DFT results

Formula & Symmetry & Theory & E_inv (HSE06, negative for inverted bands) [eV] \\
\hline
InGaGe2Te & #74 & HSE06 with spin-orbit coupling & -0.59 \\